Calculated properties

We ran r2SCAN meta-GGA on EuCu$_{4}$P$_{3}$ (P4/mmm) and found that its magnetic polarization J is 0.65 T and its spin polarization at the Fermi level is 8 %.
We ran r²SCAN+rVV10 on P-4m2 InGaAs2(100) [zincblende (110)] on I-42d AgInSe2(110) (remark: not checked against measurements) and found that its E$_{v}$(film) - E$_{v}$(substrate) is 0.39 eV and its E$_{c}$(film) - E$_{c}$(substrate) is 0.28 eV.
We ran r2SCAN meta-GGA on SrScAgSe3 (Cmcm) and found that its ΔE$_{f}$ is -1.6 eV atom⁻¹.
When Y$_{12}$Co$_{6}$Cu (Im$\bar{3}$) is calculated with r2SCAN meta-GGA, the bulk modulus K is 50 GPa.
When SrSn$_{2}$ (P$\bar{3}$m1) is calculated with vdW-DF2, the frequency of the lowest Γ-point optical mode (negative values denote imaginary frequencies) is 85.22 cm^-1.
We ran r2SCAN meta-GGA on Y$_{2}$PdZn$_{2}$ (C2/m) (remark: metallic, and in good metals electrons carry most of the heat) and found that its ratio of bulk to shear moduli (K/G) is 3.72, its longitudinal acoustic velocity is 4.05 km s⁻¹, its transverse sound velocity is 1.80 km s⁻¹, its v$_{m}$ is 2.03 km s⁻¹, its Debye characteristic temperature is 219 K and its κ$_{min}$ is 0.56 W/m-K.
We ran r2SCAN meta-GGA on Al$_{6}$C$_{3}$N$_{2}$ (R$\bar{3}$m) and found that its directionally averaged linear thermal expansion coefficient α$_{L}$ at 200 K is 3.0 ×10⁻⁶ K⁻¹, its directionally averaged linear thermal expansion coefficient α$_{L}$ at 300 K is 4.7 ×10⁻⁶ K⁻¹, its directionally averaged linear thermal expansion coefficient α$_{L}$ at 400 K is 5.6 ×10⁻⁶ K⁻¹, its directionally averaged linear thermal expansion coefficient α$_{L}$ at 500 K is 6.2 ×10⁻⁶ K⁻¹, its directionally averaged linear thermal expansion coefficient α$_{L}$ at 700 K is 6.8 ×10⁻⁶ K⁻¹ and its directionally averaged linear thermal expansion coefficient α$_{L}$ at 1000 K is 7.1 ×10⁻⁶ K⁻¹.
We ran r²SCAN+rVV10 on Cd2PAt (I-42d) and found that its ΔE$_{f}$ is -0.3 eV atom⁻¹.